DFT results

With HSE03+SOC, we obtain for monoclinic Ta2W2Ti in C2/m a unit-cell volume of 168.1 Å³ and a number of formula units Z of 2.